DFT results

trichromium silicide/silicon(001), with interfacial Se by r2SCAN => interfacial energy 1.75 J m⁻²